Calculated properties

compound; symmetry; system; method; remark; calculated band gap Eg [eV]
SrMgNiGa; R3m; -; r2SCAN; -; 0.00
orthorhombic Ga4CoIrSc2(010); Amm2, No. 38; slab thickness = 10.2 Å; HSE06; -; 0.00
orthorhombic GaCoHo; Pnma, No. 62; -; r2SCAN; 4f levels left out; 0.00
monoclinic CdK3B5O10; P2_1/c, No. 14; geometry optimized with r2SCAN; DD-r²SCANH with r²SCAN's spin-orbit coupling; -; 8.15
Cm2RuH6; Fm-3m; -; r2SCAN; -; 0.00
zircon-type scandium orthoarsenate; -; -; HSE06; -; 6.02
orthorhombic LiNaC12; Immm, No. 71; -; r2SCAN; -; 0.00
rhombohedral WNaSiBP4; R3m, No. 160; -; HSE06; -; 0.75